Calculated properties

## PrAsS in No. 62
r2SCAN+SOC results
remark: The undoped crystal's own electrons and holes change the coefficient by 10 μV/K or more up to 10¹⁸ per cm³ at 300 K, up to 10¹⁹ at 600 K and up to 10²⁰ at 900 K, and the second set's often at heavier doping and lower temperature too. Those values, of which some even have their sign reversed, hang on the gap, and on giving electrons and holes the same relaxation time. r2SCAN usually makes a gap too narrow. In the DFT code and without spin-orbit coupling, HSE06 gives these bands a gap of 0.05 eV
intrinsic Seebeck coefficient at 300 K with DOS scattering: -30 μV K⁻¹
intrinsic Seebeck coefficient at 600 K with DOS scattering: -6 μV K⁻¹
intrinsic Seebeck coefficient at 900 K with DOS scattering: 1 μV K⁻¹

## Ag$_2$SeO$_4$ in No. 70
r2SCAN+SOC results
remark: The undoped crystal's own electrons and holes change the coefficient by 10 μV/K or more up to 10¹⁸ per cm³ at 600 K and up to 10¹⁹ at 900 K, and the second set's often at heavier doping and lower temperature too. Those values, of which some even have their sign reversed, hang on the gap, and on giving electrons and holes the same relaxation time. r2SCAN usually makes a gap too narrow. HSE06 gives these bands a gap of 2.16 eV
intrinsic Seebeck coefficient at 600 K with DOS scattering: -690 μV K⁻¹
intrinsic Seebeck coefficient at 900 K with DOS scattering: -448 μV K⁻¹

## SrBiO$_3$ in No. 14
r2SCAN+SOC results
remark: The undoped crystal's own electrons and holes change the coefficient by 10 μV/K or more up to 10¹⁸ per cm³ at 600 K and up to 10¹⁹ at 900 K, and the second set's often at heavier doping and lower temperature too. Those values, of which some even have their sign reversed, hang on the gap, and on giving electrons and holes the same relaxation time. r2SCAN usually makes a gap too narrow. HSE06 gives these bands a gap of 1.06 eV
intrinsic Seebeck coefficient at 600 K with DOS scattering: -499 μV K⁻¹
intrinsic Seebeck coefficient at 900 K with DOS scattering: -332 μV K⁻¹

## cubic BaSi$_2$
r2SCAN+SOC results
remark: The undoped crystal's own electrons and holes change the coefficient by 10 μV/K or more up to 10¹⁸ per cm³ at 300 K, up to 10²⁰ at 600 K and up to 10²⁰ at 900 K, and the second set's often at heavier doping and lower temperature too. Those values hang on the gap, and on giving electrons and holes the same relaxation time. r2SCAN usually makes a gap too narrow. HSE06 gives these bands a gap of 0.36 eV
intrinsic Seebeck coefficient at 300 K with DOS scattering: 305 μV K⁻¹
intrinsic Seebeck coefficient at 600 K with DOS scattering: 184 μV K⁻¹
intrinsic Seebeck coefficient at 900 K with DOS scattering: 150 μV K⁻¹

## La$_3$Au$_3$Sb$_4$ in No. 220
r2SCAN+SOC results
remark: The undoped crystal's own electrons and holes change the coefficient by 10 μV/K or more up to 10¹⁸ per cm³ at 600 K and up to 10¹⁹ at 900 K, and the second set's often at heavier doping and lower temperature too. Those values, of which some even have their sign reversed, hang on the gap, and on giving electrons and holes the same relaxation time. r2SCAN usually makes a gap too narrow. HSE06 gives these bands a gap of 0.77 eV
intrinsic Seebeck coefficient at 600 K with DOS scattering: -530 μV K⁻¹
intrinsic Seebeck coefficient at 900 K with DOS scattering: -358 μV K⁻¹